Computed values

r2SCAN+rVV10 predicts that terbium monotelluride (100) on a pentaniobium trisilicide (100) substrate has a shortest distance across the interface of 2.87 Å.
r2SCAN+U shifted to the HSE06 gap gives monoclinic NiAuF5 [C2/c] an optical absorption edge at 1 μm⁻¹ (direct transitions only) of 3.28 eV, a calculated absorption edge offset above Eg of 0.05 eV, an optical absorption edge at 10 μm⁻¹ (direct transitions only) of 4.03 eV, an absorption coefficient at 589 nm from direct transitions of 0.00 per μm and a maximum theoretical PV efficiency for a 0.5-micrometer-thick absorber (direct absorption only) of 2.3 %.
r2SCAN, against HSE06's band edges gives a substitutional K impurity at the Cd site (KCd) in rhombohedral ordered Cd0.8Zn0.2S [R3m] a donor ionisation energy (EC − ED) of 1.48 eV, an acceptor ionization energy of 0.72 eV, an ionisation energy of the defect's deepest level with respect to the closer band edge of 0.72 eV, a defect-related photoluminescence (PL) peak energy of 1.17 eV and a classical energy barrier to non-radiative capture at the defect of 0.97 eV.
r2SCAN+U predicts that orthorhombic Cu2InF6 [Pnnm] has a formation energy of -2.10 eV atom⁻¹.